First-principles data

| formula | space group | system | functional | thermopower at 600 K for a doping level of 1e+18 cm⁻³ [uV/K] | thermopower at 600 K for a doping level of 1e+19 cm⁻³ [uV/K] | thermopower at 600 K for a doping level of 1e+20 cm⁻³ [uV/K] | thermopower at 600 K for a doping level of 1e+21 cm⁻³ [uV/K] |
|---|---|---|---|---|---|---|---|
| LiMg(NH3)2(BH4)3 | P63/m | electrons | r²SCAN + SOC | -571 | -374 | -193 | -82 |